First-principles data

Bi$_2$Se$_2$Te (R3m), free-standing 2D crystal, 2-layer by rVV10 → cleavage energy E$_{cl}$ 0.5 J/m2
FeTa$_5$ (P4/mmm), (100) biaxial strain, ε$_∥$ = +2.4%, ε$_⊥$ = 0 by PET-OMat-S (machine-learned potential) → lowest Γ-point phonon frequency excluding acoustic modes (imaginary reported as negative) 52.64 cm-1
YCu (Pm-3m) by DFT (r2SCAN) → reflectance at a wavelength of 450 nm 35 %, reflectance at a wavelength of 550 nm 36 %, reflectance at a wavelength of 633 nm 49 %, reflectance at a wavelength of 650 nm 55 %
InTiF$_6$ (R$\bar{3}$m) by HISS → maximum atom-resolved spin moment 0.516 Bohr magnetons
Nb$_2$GeC MAX phase by hybrid DFT (HSE06) (remark: without LO-TO splitting) → highest-frequency Γ mode without LO–TO splitting 634 cm-1
IrNiCsBr$_6$ (P312) by r2SCAN+U+rVV10 → main component V$_{zz}$ of the EFG tensor at Cs -8.54 ×10²¹ V/m², quadrupole asymmetry parameter for cesium 0.00, magnitude of e²qQ/h at the Cs site 0.708 MHz, highest NQR transition frequency for Cs 0.152 MHz, main component V$_{zz}$ of the EFG tensor at Ni 0.61 ×10²¹ V/m², quadrupole asymmetry parameter for nickel 0.00
Fe$_2$ZrSiP (I4mm) by DFT (r2SCAN) → volume-normalized absorption cross section of a small nanosphere in water (400–700 nm) 14 μm²/μm³, volume-normalized absorption cross section of a small nanosphere in water (700–1350 nm) 6.4 μm²/μm³
In$_2$Bi$_4$S$_9$ (P$\bar{3}$c1) by r2SCAN + spin-orbit coupling → spin splitting of the valence band 0.00 meV, k-linear spin-splitting coefficient of the valence band 0.00 eV Å, conduction-electron spin splitting 0.00 meV, conduction-band spin-splitting coefficient α 0.00 eV Å
VO2Te (C2/m) by r2SCAN+U+rVV10 → λ$_{dip}$ (reflectance) 520 nm, reflectance at the dip 47 %
Rb2ScNp3O12 (C2/m) by r2SCAN+U → 5f orbital population per Np atom (occupied states) 3.5, DOS-weighted average of E − E$_{VBM}$ over occupied Np 5f states -1.64 eV, 2p orbital population per O atom (occupied states) 4.5, DOS-weighted average of E − E$_{VBM}$ over occupied O 2p states -2.16 eV
CrPS$_4$, free-standing 2D crystal by hybrid DFT (HSE06) → total magnetic moment per atom 0.5 Bohr magnetons per atom
SnCdPb$_3$S$_5$ (R3m), +1% uniaxial deformation along [0001], cell otherwise fixed by DFT (PBEsol) → lowest Γ-point phonon frequency excluding acoustic modes (imaginary reported as negative) 34.75 cm-1
In$_2$Mg$_5$ (Ibam) by DFT (r2SCAN) → plasma frequency 5.3 eV, RMS Fermi speed 0.85 ×10⁶ m/s, sum of the spin-up and spin-down DOS at the Fermi energy 0.34 per eV per atom, total e–ph coupling constant 0.38, transport electron-phonon coupling constant 0.37, phonon energy ħω where cumulative λ$_{tr}$(ω) reaches λ$_{tr}$/2 11 meV
Zn$_3$SeTe$_2$ (Imm2) by DFT (r2SCAN) → lowest Γ-point phonon frequency excluding acoustic modes (imaginary reported as negative) 57.12 cm-1, Tr(κ$_L$)/3 at 300 K 11.60 W/m·K, mean phonon thermal conductivity κ$_{ph}$ at 300 K, excluding phonon-isotope scattering 12.09 W/m·K
Cu$_3$Sr$_2$P$_4$ (Ibam) by DFT (r2SCAN) → real relative permittivity (n² − k²) at 633 nm 11, imaginary dielectric function ε$_2$(633 nm) 8.5
Y$_2$OTe$_2$ (Ibam) by r2SCAN+rVV10 → C$_{44}$ 20.4 GPa, C$_{55}$ 52.4 GPa, C$_{66}$ 20.5 GPa
TiSe (Pnma) by r2SCAN+rVV10 → mass per unit volume 6.06 g/cm³, energy above the lowest-energy combination of other phases 19 meV/atom, cohesive energy (E$_{coh}$) 5.11 eV atom⁻¹, electronic DOS g(E$_F$) 0.26 per eV per atom
AlFeCr$_7$Ta$_3$ (P3m1) by SevenNet-0 (machine-learned potential) → Hill shear modulus 30.66 GPa, VRH-averaged elastic modulus E 88.05 GPa, second-order elastic constant C$_{11}$ 270.7 GPa, second-order elastic constant C$_{12}$ 213.2 GPa, second-order elastic constant C$_{13}$ 201.8 GPa, second-order elastic constant C$_{33}$ 278.5 GPa
CoMn$_4$SiB$_2$ (C2/m) by DFT (r2SCAN) → maximum local magnetic moment 2.41 Bohr magnetons, spontaneous magnetization 1.53 T, spin polarization ratio at the Fermi energy (absolute value) 19 %, energy by which FM order is favored over the best competing order 35 meV per magnetic atom
amorphous Si$_{0.74}$P$_{0.26}$O$_{2.13}$ by r2SCAN with HSE06's shift (remark: a learned potential made the glass) → calculated E$_{Tauc}$ 7.707 eV, refractive index at 633 nm 1.483
FeNaK$_3$Cl$_6$ (C2/m) by r2SCAN+U+rVV10 → mean Bader charge on potassium atoms 0.87 e, mean Bader charge on sodium atoms 0.88 e, mean Bader charge on iron atoms 1.34 e, mean Bader charge on chlorine atoms -0.80 e
Cu$_4$Pd$_5$V (Pmma) by DFT (r2SCAN) → cell volume per atom 13 Å3/atom
B1 CaTe by r2SCAN+D3 → heat of formation -1.9 eV atom⁻¹; vs experiment: formation enthalpy = -272.1 kJ/mol
Sr3Pd5Al6 (Pmmn) by DFT (r2SCAN) → mean Bader basin volume V$_{Bader}$ of Sr 18.9 Å3, mean Bader basin volume V$_{Bader}$ of Pd 32.2 Å3, mean Bader basin volume V$_{Bader}$ of Al 12.3 Å3
GaSiTe (R$\bar{3}$m) by r2SCAN+rVV10 → phonon cutoff frequency 463 cm-1, phonon band center 199 cm-1, Debye temp. (from avg. phonon frequency) 382 K, largest frequency gap in the phonon band structure 44 cm-1, zero-point energy 37.0 meV/atom, specific heat at constant volume at 298 K 0.301 kJ/(kg K)
NpCaO$_4$ (C2/m) by r2SCAN+rVV10 (remark: without scattering by spins) → aa component of the lattice thermal conductivity tensor at 300 K (BTE with r2SCAN force constants) 13.22 W/m·K, b-axis κ$_l$ at T = 300 K obtained by solving the BTE with the r²SCAN functional 8.43 W/m·K, lattice thermal conductivity along the c axis at 300 K (BTE, r2SCAN) 8.60 W/m·K, isotope-pure κ$_{ph}$ at T = 300 K, averaged over directions (BTE, r2SCAN) 9.93 W/m·K, r2SCAN-BTE phonon thermal conductivity at 300 K, maximised over all directions 13.23 W/m·K
ordered Hf$_{0.5}$Ti$_{0.5}$O$_2$ (P2$_1$) by DFT (r2SCAN) → mass per unit volume 7.59 g/cm³, energy above the lowest-energy combination of other phases 49 meV/atom, cohesive energy (E$_{coh}$) 7.25 eV atom⁻¹; vs experiment: Hf0.5Ti0.5O2 (Pbcn): density = 7.21 g/cm³
Ga$_2$Te$_2$Se (Cc) by r2SCAN+rVV10 and r2SCAN (remark: signs depend on the cell's orientation) → piezoelectric charge coefficient d11 4.1 pC/N, piezoelectric charge coefficient d12 -0.8 pC/N, piezoelectric charge coefficient d13 -0.1 pC/N, piezoelectric charge coefficient d15 7.1 pC/N, piezoelectric charge coefficient d24 5.9 pC/N, piezoelectric charge coefficient d26 3.7 pC/N
C$_6$H$_{10}$CdCl$_4$N$_2$ (P2$_1$/c) by r2SCAN+rVV10 → main component V$_{zz}$ of the EFG tensor at N 2.45 ×10²¹ V/m², quadrupole asymmetry parameter for nitrogen 0.05, magnitude of e²qQ/h at the N site 1.21 MHz, highest NQR transition frequency for N 0.924 MHz, main component V$_{zz}$ of the EFG tensor at Cd -6.78 ×10²¹ V/m², quadrupole asymmetry parameter for cadmium 0.17
Aurivillius-phase W$_2$Bi$_2$O$_9$ (Pbcn) by DFT (r2SCAN) → distance to the convex hull 0.0 meV/atom, cohesive energy (E$_{coh}$) 5.54 eV atom⁻¹, mass per unit volume 8.73 g/cm³, formation energy E$_f$ calculated with spin–orbit coupling (SOC) -1.910 eV atom⁻¹
TiLiCsBr$_6$ (P312) by r2SCAN+rVV10 → heat of formation -1.6 eV atom⁻¹
TaMo2Be2 (P4/mbm) by DFT (r2SCAN) → G-modulus 158 GPa, modulus of elasticity 384 GPa